{"formula": "Ge4Ir3TiY2", "sg": "P-4m2, no. 115", "xc": "r²SCAN", "formation energy relative to the convex hull [meV/atom]": 88, "cohesive energy per atom [eV/atom]": 5.79, "density of states at the Fermi level [per eV per atom]": 0.58, "unrenormalised electronic heat capacity coefficient [mJ/(mol K²)]": 13.7, "mass per unit volume [g/cm^3]": 10.03, "formation energy per atom including spin-orbit coupling [eV/atom]": -0.800}
{"formula": "S3Sc6Se2Si", "sg": "C2/m, no. 12", "xc": "r²SCAN", "formation energy relative to the convex hull [meV/atom]": 21, "cohesive energy per atom [eV/atom]": 5.39, "density of states at the Fermi level [per eV per atom]": 0.43, "unrenormalised electronic heat capacity coefficient [mJ/(mol K²)]": 12.1, "mass per unit volume [g/cm^3]": 4.00}
{"formula": "MAX-phase niobium gallium carbide (Nb2GaC)", "case": "-1.2% biaxial strain in the (11-20) plane", "xc": "PBEsol+DMFT", "Sommerfeld parameter γ [mJ/(mol K²)]": 4.580}
{"formula": "LaRh2Sn2", "sg": "P4/nmm, no. 129", "xc": "r²SCAN", "formation energy relative to the convex hull [meV/atom]": 0.0, "cohesive energy per atom [eV/atom]": 5.08, "density of states at the Fermi level [per eV per atom]": 0.63, "unrenormalised electronic heat capacity coefficient [mJ/(mol K²)]": 7.40, "mass per unit volume [g/cm^3]": 8.86, "formation energy per atom including spin-orbit coupling [eV/atom]": -0.812}
{"formula": "AlPtRh2", "sg": "Cmmm, no. 65", "xc": "r²SCAN", "formation energy relative to the convex hull [meV/atom]": 74, "cohesive energy per atom [eV/atom]": 5.60, "density of states at the Fermi level [per eV per atom]": 0.70, "unrenormalised electronic heat capacity coefficient [mJ/(mol K²)]": 6.60, "mass per unit volume [g/cm^3]": 12.66, "formation energy per atom including spin-orbit coupling [eV/atom]": -0.559}
{"formula": "Ba2CaC6O6N6", "sg": "R-3", "xc": "r²SCAN", "isochoric molar heat capacity at 50 K [J/(mol K)]": 63, "isochoric molar heat capacity at 100 K [J/(mol K)]": 141, "isochoric molar heat capacity at 200 K [J/(mol K)]": 227, "isochoric molar heat capacity at 298 K [J/(mol K)]": 290, "isochoric molar heat capacity at 600 K [J/(mol K)]": 410, "isochoric molar heat capacity at 1000 K [J/(mol K)]": 472}
{"formula": "Li8AuIn2", "sg": "R-3m", "xc": "r²SCAN", "formation energy relative to the convex hull [meV/atom]": 9, "cohesive energy per atom [eV/atom]": 2.23, "density of states at the Fermi level [per eV per atom]": 0.30, "unrenormalised electronic heat capacity coefficient [mJ/(mol K²)]": 7.8, "mass per unit volume [g/cm^3]": 4.21, "formation energy per atom including spin-orbit coupling [eV/atom]": -0.341}
{"formula": "V3Ta2MoC6", "sg": "P4mm", "xc": "PBEsol+DMFT", "Sommerfeld parameter γ [mJ/(mol K²)]": 15.31}
{"formula": "L21 AlCo2Ta", "case": "(110) surface, 4.2 Å film", "xc": "PBEsol+DMFT", "Sommerfeld parameter γ [mJ/(mol K²)]": 13.024}
{"formula": "Cd5Ni4Pd2Zn", "sg": "I4/mmm, no. 139", "xc": "PBEsol+DMFT", "Sommerfeld parameter γ [mJ/(mol K²)]": 18.61}
{"formula": "BCu2GaS4", "sg": "I-4, no. 82", "xc": "r²SCAN", "coefficient of linear expansion at 300 K averaged over the three principal axes [×10⁻⁶ K⁻¹]": 8.457, "thermodynamic Grüneisen parameter γ_th at 300 K": 1.251, "C_P(T = 300 K) [J/(mol K)]": 169.36, "298.15 K entropy [J/(mol K)]": 200.16}
{"formula": "CdCl9Cu2Rb3", "sg": "P-3m1, no. 164", "xc": "r2SCAN+rVV10", "formation energy relative to the convex hull [meV/atom]": 32, "cohesive energy per atom [eV/atom]": 3.14, "density of states at the Fermi level [per eV per atom]": 0.05, "unrenormalised electronic heat capacity coefficient [mJ/(mol K²)]": 1.8, "mass per unit volume [g/cm^3]": 3.75}
{"formula": "CuFeLa2Mg4", "sg": "Amm2, no. 38", "xc": "r²SCAN", "formation energy relative to the convex hull [meV/atom]": 108, "cohesive energy per atom [eV/atom]": 2.94, "density of states at the Fermi level [per eV per atom]": 0.57, "unrenormalised electronic heat capacity coefficient [mJ/(mol K²)]": 10.64, "mass per unit volume [g/cm^3]": 4.36}
{"formula": "CuBi in which indium replaces 2 of 12 bismuth atoms", "xc": "r²SCAN", "relative volume of formation [%]": -5.30, "enthalpy of formation [eV/atom]": 0.0877, "reaction energy for formation from competing phases [eV/atom]": 0.098}
{"formula": "Ag2Ca3", "sg": "Immm, no. 71", "xc": "r²SCAN", "formation energy relative to the convex hull [meV/atom]": 46, "cohesive energy per atom [eV/atom]": 2.62, "density of states at the Fermi level [per eV per atom]": 0.70, "unrenormalised electronic heat capacity coefficient [mJ/(mol K²)]": 8.30, "mass per unit volume [g/cm^3]": 3.82}
{"formula": "HfHg2Pd", "sg": "P4/mmm, no. 123", "xc": "PBEsol+DMFT", "Sommerfeld parameter γ [mJ/(mol K²)]": 7.360}